r2SCAN run on YAu₉Zn₃ in C2/m finished: maximum ρλ over the transport axes = 15.4 ×10⁻¹⁶ Ω m²